[PBEsol+DMFT at 600 K, paramagnetic] MnN₄Th₂ (I4/mmm): equal-time local moment from DMFT = 2.99 μB, long-time local moment from DMFT = 2.68 μB, PM-state E_gap (DMFT) = 0.0 eV